{"formula": "SnGa3Pd4Y2", "sg": "P-4m2", "xc": "r2SCAN", "modulus of rigidity [GPa]": 29.5, "E [GPa]": 81.5, "transverse contraction ratio": 0.38, "density [g cm⁻³]": 8.15, "bulk modulus (K) [GPa]": 112, "universal anisotropy factor AU": 0.91}
{"formula": "D019 PtCo3", "sg": "P6_3/mmc", "xc": "r2SCAN", "modulus of rigidity [GPa]": 97, "E [GPa]": 256}
{"formula": "ordered Hg0.25Cd0.75Se", "sg": "Pmn2_1", "xc": "r2SCAN+rVV10", "modulus of rigidity [GPa]": 13.5, "E [GPa]": 37.4, "transverse contraction ratio": 0.38, "density [g cm⁻³]": 6.20, "bulk modulus (K) [GPa]": 53.6, "universal anisotropy factor AU": 0.27}
{"formula": "Au7Mg", "sg": "Fm-3m", "xc": "r2SCAN", "modulus of rigidity [GPa]": 18.4, "E [GPa]": 52.9, "transverse contraction ratio": 0.44, "density [g cm⁻³]": 16.7, "bulk modulus (K) [GPa]": 140, "universal anisotropy factor AU": 0.88}
{"formula": "Y3SbAs2", "sg": "Immm", "xc": "r2SCAN+rVV10", "modulus of rigidity [GPa]": 51.0, "E [GPa]": 125, "transverse contraction ratio": 0.23, "density [g cm⁻³]": 5.70, "bulk modulus (K) [GPa]": 76.2, "universal anisotropy factor AU": 0.69}
{"formula": "Al3NiCa", "sg": "Pnma", "xc": "r2SCAN", "modulus of rigidity [GPa]": 52.4, "E [GPa]": 129, "transverse contraction ratio": 0.23, "density [g cm⁻³]": 3.35, "bulk modulus (K) [GPa]": 80.4, "universal anisotropy factor AU": 0.34}
{"formula": "La3Ga8Al3", "sg": "Immm", "xc": "r2SCAN", "modulus of rigidity [GPa]": 46.6, "E [GPa]": 115, "transverse contraction ratio": 0.24, "density [g cm⁻³]": 6.16, "bulk modulus (K) [GPa]": 73.3, "universal anisotropy factor AU": 0.40}
{"formula": "Al3V2Ti4C3", "sg": "C2/c", "xc": "r2SCAN", "modulus of rigidity [GPa]": 125, "E [GPa]": 297, "transverse contraction ratio": 0.19, "density [g cm⁻³]": 4.34, "bulk modulus (K) [GPa]": 159, "universal anisotropy factor AU": 0.06}
{"formula": "VTi3O8", "sg": "C222", "xc": "r2SCAN+U", "modulus of rigidity [GPa]": 52}
{"formula": "CsSbO3", "sg": "R-3", "xc": "r2SCAN", "modulus of rigidity [GPa]": 19, "E [GPa]": 47}
{"formula": "TiZr3Mg", "sg": "C2/m", "xc": "r2SCAN", "modulus of rigidity [GPa]": 38.8, "E [GPa]": 100, "transverse contraction ratio": 0.29, "density [g cm⁻³]": 5.25, "bulk modulus (K) [GPa]": 81.0, "universal anisotropy factor AU": 0.07}
{"formula": "CaNa3B5O10", "sg": "P-1", "xc": "r2SCAN", "modulus of rigidity [GPa]": 20.5, "E [GPa]": 53.9, "transverse contraction ratio": 0.32, "density [g cm⁻³]": 2.44, "bulk modulus (K) [GPa]": 41.1, "universal anisotropy factor AU": 1.9, "lab value": "density 2.429 g/cm³ (single crystal, calculated from X-ray cell, X-ray diffraction)"}
{"formula": "Rh2CoFe4Mn", "sg": "P4mm", "xc": "r2SCAN", "modulus of rigidity [GPa]": 95, "E [GPa]": 244}
{"formula": "VLuO3 perovskite", "xc": "r2SCAN+U", "modulus of rigidity [GPa]": 95, "E [GPa]": 248}
{"formula": "BaIn4Sn2", "sg": "P42/mnm", "xc": "r2SCAN", "modulus of rigidity [GPa]": 6.3, "E [GPa]": 18.0, "transverse contraction ratio": 0.42, "density [g cm⁻³]": 6.53, "bulk modulus (K) [GPa]": 36.2, "universal anisotropy factor AU": 12}
{"formula": "Fe2Mn4GeSi", "sg": "P-4m2", "xc": "r2SCAN", "modulus of rigidity [GPa]": 66.2, "E [GPa]": 166, "transverse contraction ratio": 0.26, "density [g cm⁻³]": 7.24, "bulk modulus (K) [GPa]": 113, "universal anisotropy factor AU": 3.0}
{"formula": "CH2O2F2·HF", "sg": "P2_1", "xc": "r2SCAN+rVV10", "modulus of rigidity [GPa]": 7, "E [GPa]": 17}
{"formula": "Rb2PdN2O4Cl2", "sg": "Cmce", "xc": "r2SCAN", "modulus of rigidity [GPa]": 8.4, "E [GPa]": 21.5, "transverse contraction ratio": 0.28, "density [g cm⁻³]": 3.25, "bulk modulus (K) [GPa]": 15.4, "universal anisotropy factor AU": 0.81}
{"formula": "CrNi6Au", "sg": "P4/mmm", "xc": "r2SCAN", "modulus of rigidity [GPa]": 88.5, "E [GPa]": 230, "transverse contraction ratio": 0.30, "density [g cm⁻³]": 10.7, "bulk modulus (K) [GPa]": 189, "universal anisotropy factor AU": 0.78}
{"formula": "TiAg2CaS4", "sg": "I-42m", "xc": "r2SCAN", "modulus of rigidity [GPa]": 8.7, "E [GPa]": 24.6, "transverse contraction ratio": 0.42, "density [g cm⁻³]": 3.70, "bulk modulus (K) [GPa]": 48.0, "universal anisotropy factor AU": 0.95}
{"formula": "HfTeSe", "sg": "P3m1", "xc": "r2SCAN+rVV10", "modulus of rigidity [GPa]": 22.1, "E [GPa]": 53.5, "transverse contraction ratio": 0.21, "density [g cm⁻³]": 7.60, "bulk modulus (K) [GPa]": 26.9, "universal anisotropy factor AU": 2.5}
{"formula": "Bi4Ta6Nb12O13", "sg": "P4/mmm", "xc": "PBEsol", "modulus of rigidity [GPa]": 82, "E [GPa]": 211}
{"formula": "Ti4NbAl3", "sg": "P4/mmm", "xc": "r2SCAN", "modulus of rigidity [GPa]": 46.8, "E [GPa]": 125, "transverse contraction ratio": 0.34, "density [g cm⁻³]": 4.63, "bulk modulus (K) [GPa]": 128, "universal anisotropy factor AU": 14}
{"formula": "L21 InCu2Sm", "xc": "r2SCAN", "modulus of rigidity [GPa]": 39.3, "E [GPa]": 103, "transverse contraction ratio": 0.31, "density [g cm⁻³]": 8.78, "bulk modulus (K) [GPa]": 90.9, "universal anisotropy factor AU": 0.00}